First-principles data

Na₁₀Be₄Si₄O₁₇ (No. 215); r2SCAN meta-GGA; largest longitudinal e: 0.31 C/m²; largest longitudinal d: 4.3 pC/N; largest shear d: 7.5 pC/N; size of hydrostatic d: 0.0 pC/N; largest longitudinal g: 61.9 mV m/N; largest thickness coupling k2: 1.1 %
RbSrBO₃ (No. 194); r2SCAN meta-GGA; mean Bader basin volume (Rb): 23.8 Å³; mean Bader basin volume (Sr): 16.9 Å³; mean Bader basin volume (B): 1.7 Å³; mean Bader basin volume (O): 17.2 Å³
Sc₂HfCu₄Si₄ (No. 71); r2SCAN meta-GGA; states at Fermi level with spin-orbit coupling: 0.26 per eV per atom; cohesive energy with spin-orbit coupling: 5.00 eV/atom
Fe₅B₂ (No. 65); r2SCAN meta-GGA; highest mode slope: 4.3 cm-1/GPa; highest mode Gruneisen parameter: 1.07; least Gruneisen parameter of modes from 50 cm-1: 0.87; bulk modulus: 206 GPa
W2Mo (C2/m); r2SCAN meta-GGA; nearest neighbours (Mo–Mo): 2.73 Å; nearest neighbours (W–Mo): 2.74 Å
RhIr₂Cu (No. 99); r2SCAN meta-GGA; plasma frequency: 6.39 eV; rms Fermi velocity: 5.55 ×10⁵ m/s; resistivity times mean free path: 7.12 ×10⁻¹⁶ Ω m²; lowest plasma frequency: 5.65 eV; highest plasma frequency: 6.73 eV; resistivity times mean free path along best axis: 6.41 ×10⁻¹⁶ Ω m²
FeIn₃Ti₂O₁₀ (No. 4); r2SCAN+U; largest spin moment within a sphere: 3.92 μB; best other order less best altermagnet: -1.2 meV per magnetic atom
VW (No. 221); r2SCAN meta-GGA; phonon-limited resistivity at 300 K: 7.9 μΩ cm
NaAlAsH (P63mc); RPA@r2SCAN (remark: doubtful: it includes the strain energy of another functional's geometry); formation energy: -0.58 eV per atom
Ba₂AuAl₂ (No. 15); r2SCAN meta-GGA; plasma frequency: 2.22 eV; rms Fermi velocity: 3.13 ×10⁵ m/s; resistivity times mean free path: 34.0 ×10⁻¹⁶ Ω m²; lowest plasma frequency: 1.65 eV; highest plasma frequency: 2.85 eV; resistivity times mean free path along best axis: 22.0 ×10⁻¹⁶ Ω m²
ZnGa₂SeS₃ (No. 1); r2SCAN meta-GGA; energy above hull: 4 meV/atom; cohesive energy: 3.51 eV/atom; density: 4.14 g/cm³
BaRh4B4 (P42/n); r2SCAN meta-GGA; field gradient Vzz (B): 1.25 ×10²¹ V/m²; field gradient's asymmetry (B): 0.76; quadrupole coupling size (B): 1.22 MHz; highest NQR line (B): 0.667 MHz
SrCoCmO₄ (No. 107); r2SCAN+U; mean Bader basin volume (Sr): 15.2 Å³; mean Bader basin volume (Co): 7.0 Å³; mean Bader basin volume (Cm): 16.8 Å³; mean Bader basin volume (O): 11.8 Å³
CuAu-type CuInS₂, indium-on-sulfur antisite; r2SCAN with HSE06 band edges; zero phonon line (hole capture at charge 0): 0.90 eV; relaxation energy (hole capture at charge 0): 0.18 eV; mean phonon energy (hole capture at charge 0): 20 meV; lower bound on the Huang Rhys factor (hole capture at charge 0): 9.3; classical barrier to nonradiative capture (hole capture at charge 0): 0.69 eV; emission peak if radiative (hole capture at charge 0): 0.71 eV
Cu3VTe3Se (R3m); r2SCAN+SOC (remark: The undoped crystal's own electrons and holes change the coefficient by 10 μV/K or more up to 10¹⁸ per cm³ at 600 K and up to 10¹⁹ at 900 K, and the second set's often at heavier doping and lower temperature too. Those values hang on the gap, and on giving electrons and holes the same relaxation time. r2SCAN usually makes a gap too narrow. HSE06 gives these bands a gap of 1.03 eV); undoped Seebeck coefficient (a, 600 K): 368 μV/K; undoped Seebeck coefficient (a, 900 K): 265 μV/K; undoped Seebeck coefficient (c, 600 K): 330 μV/K; undoped Seebeck coefficient (c, 900 K): 283 μV/K
Ru₂Co₄Cu (No. 160); optPBE-vdW; density of states within about 0.2 eV of the Fermi level: 1.336 states/eV per atom; spin polarisation near the Fermi level: -23.21 %; largest spin moment on one atom: 1.584 μB
ScNbNi₂Sn₂ (No. 160), at 600 K; r2SCAN meta-GGA; lattice thermal conductivity: 5.7 W/(m K); isotopically pure lattice thermal conductivity: 5.8 W/(m K); lattice thermal conductivity in 100 nm grains: 4.1 W/(m K); lattice thermal diffusivity: 2.6 mm²/s; isochoric heat capacity: 2.23 MJ/(m³ K); heat capacity weighted anharmonic linewidth percent of frequency: 1.3
TaW₂Mo (No. 71); r2SCAN meta-GGA; bulk modulus: 280 GPa
La₄As₂O₄S₅ (No. 1); r2SCAN meta-GGA; electrons per atom (filled shells, La 5d): 1.2; band centre from the valence band top (filled shells, La 5d): -3.02 eV; electrons per atom (filled shells, La 4f): 0.2; band centre from the valence band top (filled shells, La 4f): -2.23 eV; electrons per atom (filled shells, As 4s): 1.7; band centre from the valence band top (filled shells, As 4s): -10.45 eV
La₃CoBi (No. 166), indium-for-bismuth substitution, 1 in 7; DFT (PBEsol); substitution energy: 0.90 eV
K₂Mn₂Br₇ (No. 2); r2SCAN+U+rVV10; mean Bader charge (K): 0.87 e; mean Bader charge (Mn): 1.37 e; mean Bader charge (Br): -0.64 e
AgCuCdSiSe₄ (No. 82); r2SCAN+SOC (remark: The undoped crystal's own electrons and holes change the coefficient by 10 μV/K or more up to 10¹⁸ per cm³ at 600 K and up to 10¹⁹ at 900 K, and the second set's often at heavier doping and lower temperature too. Those values, of which some even have their sign reversed, hang on the gap, and on giving electrons and holes the same relaxation time. r2SCAN usually makes a gap too narrow. HSE06 gives these bands a gap of 1.32 eV); undoped Seebeck coefficient with scattering by density of states (600 K): -503 μV/K; undoped Seebeck coefficient with scattering by density of states (900 K): -313 μV/K
Th₃Au₃Pb₄ (No. 220); r2SCAN meta-GGA; states at Fermi level with spin-orbit coupling: 0.53 per eV per atom
ZrCoNi₂Be₂ (No. 65); r2SCAN meta-GGA; magnetic moment: 0.00 μB per atom
AgBiOTe (No. 129); r2SCAN meta-GGA; bulk over shear modulus: 2.50; longitudinal sound speed: 3.49 km/s; transverse sound speed: 1.79 km/s; mean sound speed: 2.00 km/s; Debye temperature: 215 K; minimum lattice thermal conductivity: 0.51 W/(m K)
Mg₂HgZn₂Te₅ (No. 160), at 2 GPa; HSE06 hybrid DFT; calculated band gap: 1.57 eV
SnTeSe4 (C2/m); r2SCAN+rVV10; shear modulus: 16.9 GPa; Young's modulus: 42.9 GPa; Poisson ratio: 0.27; density: 5.74 g/cm³; hydrostatic bulk modulus: 26.4 GPa; universal anisotropy index: 2.5
Sr₄Cu₃Si (No. 25); r2SCAN meta-GGA; elastic constant (C44): 21.6 GPa; elastic constant (C55): 17.6 GPa; elastic constant (C66): 17.3 GPa
HfNb₃Fe₈ (No. 156); r2SCAN meta-GGA; electrons per atom (filled shells, Hf 5d): 3.2; band centre from the Fermi level (filled shells, Hf 5d): -2.55 eV; electrons per atom (filled shells, Nb 4d): 4.3; band centre from the Fermi level (filled shells, Nb 4d): -2.34 eV; electrons per atom (filled shells, Fe 3d): 6.7; band centre from the Fermi level (filled shells, Fe 3d): -2.67 eV
Ca4CdO5 (I4/m); r2SCAN meta-GGA; hole self-trapping energy: 0.33 eV; depth of the self-trapped hole's level: 0.91 eV
Ba₂Mn₂OSe₂F₂ (No. 139), (1 0 1) surface, top layer half a layer of MnO, then Ba, from the bulk band edges; r2SCAN meta-GGA; surface electron affinity: 1.38 eV
CuScSb₂S₅ (No. 36), magnesium-for-scandium substitution; r2SCAN+rVV10 with HSE06 band edges (remark: further charges may be stable); transition level above valence band (0/-1): 0.06 eV; transition level below conduction band (0/-1): 1.51 eV